First-principles data

| Formula | Symmetry | System | Functional | κ<sub>L</sub> in the highest-conductivity direction (BTE, PBEsol, 300 K) [W/m·K] | PBEsol-BTE mean phonon thermal conductivity at room temperature neglecting phonon-isotope scattering [W/m·K] | Relative contribution of four-phonon processes to the scattering of heat-carrying modes at room temperature, from the Boltzmann transport equation with the PBEsol functional [%] | MFP above which phonons contribute half of κ<sub>L</sub> at room temperature from the Boltzmann transport equation with PBEsol [nm] | κ<sub>L</sub> along a at room temperature (PBEsol, phonon BTE) [W/m·K] | κ<sub>L</sub> along b at room temperature (BTE, PBEsol) [W/m·K] |
|---|---|---|---|---|---|---|---|---|---|
| ordered GaAs<sub>0.25</sub>P<sub>0.75</sub> | P-43m | temperature: 300 | DFT (PBEsol) | 43.75 | 45.26 | 11.6 | 443.1 | 43.75 | 43.75 |